W7Cr6 (R-3m) by r²SCAN → incompressibility 301 GPa
Sr2CaPd8Pt (R-3m) by r²SCAN → width of the hyperbolic frequency range 0.00 eV, average imaginary part of the interband relative permittivity (800–2500 nm) 41